Simulation summary

Within DFT (r2SCAN), langasite-type SNGS (Sr3Ga3NbSi2O14) is found to have a phonon contribution to the entropy (T = 50 K) of 32 J/(mol K), a phonon contribution to the entropy (T = 100 K) of 124 J/(mol K), a phonon contribution to the entropy (T = 200 K) of 304 J/(mol K), a phonon contribution to the entropy (T = 298 K) of 453 J/(mol K), a phonon contribution to the entropy (T = 600 K) of 784 J/(mol K) and a phonon contribution to the entropy (T = 1000 K) of 1060 J/(mol K).
HgVO3 (P-1) was studied in r2SCAN+rVV10, where its phonon contribution to the entropy (T = 50 K) equals 21.0 J/(mol K), its phonon contribution to the entropy (T = 100 K) equals 47.5 J/(mol K), its phonon contribution to the entropy (T = 200 K) equals 92.5 J/(mol K), its phonon contribution to the entropy (T = 298 K) equals 127.5 J/(mol K), its phonon contribution to the entropy (T = 600 K) equals 202.0 J/(mol K) and its phonon contribution to the entropy (T = 1000 K) equals 262.0 J/(mol K).
Within r2SCAN+U, MnSn(PO4)2 (P21/m) is found to have a phonon contribution to the entropy (T = 50 K) of 12 J/(mol K), a phonon contribution to the entropy (T = 100 K) of 48 J/(mol K), a phonon contribution to the entropy (T = 200 K) of 128 J/(mol K), a phonon contribution to the entropy (T = 298 K) of 198 J/(mol K), a phonon contribution to the entropy (T = 600 K) of 360 J/(mol K) and a phonon contribution to the entropy (T = 1000 K) of 499 J/(mol K).
BaMgSi (Pnma) was studied in DFT (r2SCAN), where its phonon contribution to the entropy (T = 50 K) equals 13.8 J/(mol K), its phonon contribution to the entropy (T = 100 K) equals 38.4 J/(mol K), its phonon contribution to the entropy (T = 200 K) equals 78.9 J/(mol K), its phonon contribution to the entropy (T = 298 K) equals 106.5 J/(mol K), its phonon contribution to the entropy (T = 600 K) equals 157.2 J/(mol K) and its phonon contribution to the entropy (T = 1000 K) equals 195.0 J/(mol K).
Na2UTeO7 (Ama2) was studied in DFT (r2SCAN), where its phonon contribution to the entropy (T = 50 K) equals 20 J/(mol K), its phonon contribution to the entropy (T = 100 K) equals 69 J/(mol K), its phonon contribution to the entropy (T = 200 K) equals 166 J/(mol K), its phonon contribution to the entropy (T = 298 K) equals 244 J/(mol K), its phonon contribution to the entropy (T = 600 K) equals 410 J/(mol K) and its phonon contribution to the entropy (T = 1000 K) equals 543 J/(mol K).
Co(BF4)F (C2/c) was studied in r2SCAN+U, where its phonon contribution to the entropy (T = 50 K) equals 18.2 J/(mol K), its phonon contribution to the entropy (T = 100 K) equals 51.1 J/(mol K), its phonon contribution to the entropy (T = 200 K) equals 109.2 J/(mol K), its phonon contribution to the entropy (T = 298 K) equals 154.7 J/(mol K), its phonon contribution to the entropy (T = 600 K) equals 254.1 J/(mol K) and its phonon contribution to the entropy (T = 1000 K) equals 337.4 J/(mol K).
Within DFT (r2SCAN), kesterite Cu2BeSnSe4 is found to have a phonon contribution to the entropy (T = 50 K) of 36.8 J/(mol K), a phonon contribution to the entropy (T = 100 K) of 102.4 J/(mol K), a phonon contribution to the entropy (T = 200 K) of 205.6 J/(mol K), a phonon contribution to the entropy (T = 298 K) of 276.8 J/(mol K), a phonon contribution to the entropy (T = 600 K) of 409.6 J/(mol K) and a phonon contribution to the entropy (T = 1000 K) of 510.4 J/(mol K).
Ga2SiS (I-42d) was studied in DFT (r2SCAN), where its phonon contribution to the entropy (T = 50 K) equals 11.2 J/(mol K), its phonon contribution to the entropy (T = 100 K) equals 36.0 J/(mol K), its phonon contribution to the entropy (T = 200 K) equals 80.8 J/(mol K), its phonon contribution to the entropy (T = 298 K) equals 114.4 J/(mol K), its phonon contribution to the entropy (T = 600 K) equals 180.0 J/(mol K) and its phonon contribution to the entropy (T = 1000 K) equals 230.0 J/(mol K).
Eu(OH)Br (C2/m) was studied in DFT (r2SCAN), where its phonon contribution to the entropy (T = 50 K) equals 21.6 J/(mol K), its phonon contribution to the entropy (T = 100 K) equals 50.4 J/(mol K), its phonon contribution to the entropy (T = 200 K) equals 92.8 J/(mol K), its phonon contribution to the entropy (T = 298 K) equals 122.8 J/(mol K), its phonon contribution to the entropy (T = 600 K) equals 181.6 J/(mol K) and its phonon contribution to the entropy (T = 1000 K) equals 227.2 J/(mol K).
MnCo4Al5 (P4/mmm) was studied in DFT (r2SCAN), where its phonon contribution to the entropy (T = 50 K) equals 5 J/(mol K), its phonon contribution to the entropy (T = 100 K) equals 38 J/(mol K), its phonon contribution to the entropy (T = 200 K) equals 132 J/(mol K), its phonon contribution to the entropy (T = 298 K) equals 211 J/(mol K), its phonon contribution to the entropy (T = 600 K) equals 372 J/(mol K) and its phonon contribution to the entropy (T = 1000 K) equals 496 J/(mol K).
Within r2SCAN+rVV10, Ti(IO3)4 (titanium(IV) iodate) (P-1) is found to have a phonon contribution to the entropy (T = 50 K) of 44 J/(mol K), a phonon contribution to the entropy (T = 100 K) of 124 J/(mol K), a phonon contribution to the entropy (T = 200 K) of 270 J/(mol K), a phonon contribution to the entropy (T = 298 K) of 389 J/(mol K), a phonon contribution to the entropy (T = 600 K) of 641 J/(mol K) and a phonon contribution to the entropy (T = 1000 K) of 847 J/(mol K).
Within r2SCAN+rVV10, InSe (indium monoselenide) (Pnnm) is found to have a phonon contribution to the entropy (T = 50 K) of 14.4 J/(mol K), a phonon contribution to the entropy (T = 100 K) of 35.0 J/(mol K), a phonon contribution to the entropy (T = 200 K) of 64.4 J/(mol K), a phonon contribution to the entropy (T = 298 K) of 83.2 J/(mol K), a phonon contribution to the entropy (T = 600 K) of 117.4 J/(mol K) and a phonon contribution to the entropy (T = 1000 K) of 142.8 J/(mol K). As measured, InSe (phase not stated) has a standard entropy of 83.89 J/(mol K) (298.15 K).